DFT results

δ-niobium mononitride; DFT (PBEsol); cell volume V (8 atoms): 83.92 Å³
Mo3O4 (I41/amd); r²SCAN+U; volume of the conventional unit cell (28 atoms): 357.6 Å³
AuCu3-type YIn3 (Pm-3m); optB88-vdW; cell volume (Z = 1): 101.0 Å³; volume per atom: 25.25 Å³
Ba2NiSbO6 (Fm-3m); PBE+U; volume of the conventional unit cell: 562.0 Å³; number of atoms in the cell: 40